Within r2SCAN, MnRu₂Sn (P4/mmm, #123) (remark: other calculations of this phase find no net moment) is found to have a net magnetic moment of 3.37 μB/formula unit.
Mn3Zn2Ga2 (C2/m) was studied in r2SCAN, where its magnetic moment equals 9.38 μB per formula unit.
NiAs-type PtSn was studied in r2SCAN+rVV10, where its magnetic moment per formula unit equals 0.00 μB.
γ′-Co₄N was studied in LDA, where its net magnetic moment equals 6.06 μB/formula unit.
TiAlO₃ (R3̄, #148) was studied in AM05 (remark: other calculations of this phase find no net moment), where its total spin moment equals 1.00 μB/formula unit.
Zr₆NbN₈ (Cm, #8) was studied in r2SCAN, where its magnetic moment per formula unit equals 0.00 μB.
Within r2SCAN+rVV10, AcZn₃P₃ (Pnma, #62) is found to have a total magnetic moment per formula unit of 0.00 μB.
Within LDA, IrFe (R3̄m, #166) is found to have a net magnetic moment of 0.00 μB/formula unit.
Within PBEsol, Co₂CuAl₂ (R3̄m, #166) (remark: another spin order may be lower) is found to have a total spin moment of 2.12 μB per formula unit.
Y₇Ru₂N₄ (I4/mmm, #139) was studied in r2SCAN+rVV10, where its net moment equals 0.00 μB/formula unit.
KBa₄Hf₅N₁₀ (P4/n, #85) was studied in r2SCAN (remark: the magnetic order is undecided), where its total magnetic moment equals 0.56 μB/formula unit.
Within LDA (VWN), TiNbRuCo (P4mm, #99) (remark: another spin order may be lower) is found to have a total spin moment of 1.06 μB per formula unit.
TmMnO3 (Pnma) was studied in r2SCAN+U (remark: 4f moments left out), where its net moment equals 4.0 μB/formula unit.
Cu3InO6 (Cmmm) was studied in r2SCAN (remark: other calculations of this phase find no net moment), where its magnetic moment per formula unit equals 3.90 μB.
Within PBEsol+SOC, MnCr2SnO6 (R3) is found to have a magnetic moment per formula unit of 1.0 μB.
Within r2SCAN, Zr3Ni8Ga (R3m) is found to have a total magnetic moment per formula unit of 0.58 Bohr magnetons.
Within r2SCAN, AgAsS (Pnma, #62) is found to have a total magnetic moment of 0.00 μB/formula unit.
TlI (Cmcm, #63) was studied in r2SCAN+rVV10, where its magnetic moment equals 0.00 μB per formula unit.
Within r2SCAN, MgAuScO₃ (P2₁/m, #11) is found to have a magnetic moment of 0.00 μB/formula unit.
Fe2As (P4/nmm) was studied in PBE, where its magnetic moment equals 0.00 μB/formula unit.
BaSrTh₂Sc₄Pt₂Ge₂N₂ (P4/nmm, #129) was studied in r2SCAN, where its total spin moment equals 0.00 μB per formula unit.
K₂MgO₂ (Ibam, #72) was studied in r2SCAN, where its magnetic moment equals 0.00 μB per formula unit.
Within r2SCAN+rVV10, NbWMn₄GaGe (R3m, #160) is found to have a net magnetic moment of 10.58 μB/formula unit.
SrLa₄Al₄TiO₁₅ (Pmma, #51) was studied in r2SCAN, where its magnetic moment equals 0.00 μB per formula unit.